ordered AgAlTe1.5Se0.5 (C2, No. 5) was studied in r²SCAN+rVV10, where its lattice vibrational entropy at 50 K equals 33.2 J/(mol K), its lattice vibrational entropy at 100 K equals 72.0 J/(mol K), its lattice vibrational entropy at 200 K equals 126.4 J/(mol K), its lattice vibrational entropy at 298 K equals 162.8 J/(mol K), its lattice vibrational entropy at 600 K equals 230.4 J/(mol K) and its lattice vibrational entropy at 1000 K equals 280.8 J/(mol K).
Within r2SCAN meta-GGA, As4Fe (C2/m, No. 12) is found to have a lattice vibrational entropy at 50 K of 8.0 J/(mol K), a lattice vibrational entropy at 100 K of 36.5 J/(mol K), a lattice vibrational entropy at 200 K of 95.5 J/(mol K), a lattice vibrational entropy at 298 K of 139.0 J/(mol K), a lattice vibrational entropy at 600 K of 222.0 J/(mol K) and a lattice vibrational entropy at 1000 K of 285.0 J/(mol K).
Within r2SCAN meta-GGA, B3Be4CsO9 (Pnma, No. 62) is found to have a lattice vibrational entropy at 50 K of 17 J/(mol K), a lattice vibrational entropy at 100 K of 53 J/(mol K), a lattice vibrational entropy at 200 K of 131 J/(mol K), a lattice vibrational entropy at 298 K of 207 J/(mol K), a lattice vibrational entropy at 600 K of 410 J/(mol K) and a lattice vibrational entropy at 1000 K of 598 J/(mol K).
F6PdSi (R-3, No. 148) was studied in r2SCAN meta-GGA, where its lattice vibrational entropy at 50 K equals 11.2 J/(mol K), its lattice vibrational entropy at 100 K equals 41.6 J/(mol K), its lattice vibrational entropy at 200 K equals 104.0 J/(mol K), its lattice vibrational entropy at 298 K equals 158.4 J/(mol K), its lattice vibrational entropy at 600 K equals 277.6 J/(mol K) and its lattice vibrational entropy at 1000 K equals 374.4 J/(mol K).
Al2H4O9Si2 (P1, No. 1) was studied in r²SCAN+rVV10, where its lattice vibrational entropy at 50 K equals 7 J/(mol K), its lattice vibrational entropy at 100 K equals 34 J/(mol K), its lattice vibrational entropy at 200 K equals 112 J/(mol K), its lattice vibrational entropy at 298 K equals 194 J/(mol K), its lattice vibrational entropy at 600 K equals 396 J/(mol K) and its lattice vibrational entropy at 1000 K equals 578 J/(mol K). As measured, Al2H4O9Si2 (P1) has a standard entropy of 48.5 cal/(mol K) (kaolinite, 298 K).
Within r²SCAN+U, Zn2Mo3O8 (P63mc) is found to have a lattice vibrational entropy at 50 K of 9 J/(mol K), a lattice vibrational entropy at 100 K of 44 J/(mol K), a lattice vibrational entropy at 200 K of 135 J/(mol K), a lattice vibrational entropy at 298 K of 221 J/(mol K), a lattice vibrational entropy at 600 K of 411 J/(mol K) and a lattice vibrational entropy at 1000 K of 568 J/(mol K).
Within r2SCAN meta-GGA, FeP4Ru (P2/m, No. 10) is found to have a lattice vibrational entropy at 50 K of 2.4 J/(mol K), a lattice vibrational entropy at 100 K of 16.2 J/(mol K), a lattice vibrational entropy at 200 K of 64.2 J/(mol K), a lattice vibrational entropy at 298 K of 108.6 J/(mol K), a lattice vibrational entropy at 600 K of 202.2 J/(mol K) and a lattice vibrational entropy at 1000 K of 276.0 J/(mol K).
Al2CdS3Se (P1, No. 1) was studied in r2SCAN meta-GGA, where its lattice vibrational entropy at 50 K equals 24.5 J/(mol K), its lattice vibrational entropy at 100 K equals 67.2 J/(mol K), its lattice vibrational entropy at 200 K equals 143.5 J/(mol K), its lattice vibrational entropy at 298 K equals 200.9 J/(mol K), its lattice vibrational entropy at 600 K equals 313.6 J/(mol K) and its lattice vibrational entropy at 1000 K equals 401.1 J/(mol K).